Calculated properties

When Sr2Ni2In (Immm, orthorhombic) is calculated with DFT (r2SCAN), the J_s is 0.016 T and the DOS spin polarization at E_F is -6 %.
We ran r²SCAN+U on Ba2NiFe10Sn2O22 (P-3m1, trigonal) and found that its J_s is 0.32 T.
When YRuZn4 (F-43m, cubic) is calculated with DFT (r2SCAN), the J_s is 0.041 T and the DOS spin polarization at E_F is 1 %.
We ran DFT (r2SCAN) on BaSr6Ir (C2/c) and found that its J_s is 0.017 T and its DOS spin polarization at E_F is 11 %.
When Ba8Sr6Ir (R-3, rhombohedral) is calculated with DFT (r2SCAN), the J_s is 0.014 T and the DOS spin polarization at E_F is 15 %.
When NaNi2H3S2O10 (C2/m, monoclinic) is calculated with r²SCAN+U, the J_s is 0.26 T.
When CrNi6Pt2 (C2/m, monoclinic) is calculated with DFT (r2SCAN), the J_s is 0.82 T and the DOS spin polarization at E_F is -29 %.
We ran DFT (r2SCAN) on NaLiPuO3 (P21/m) and found that its J_s is 0.59 T.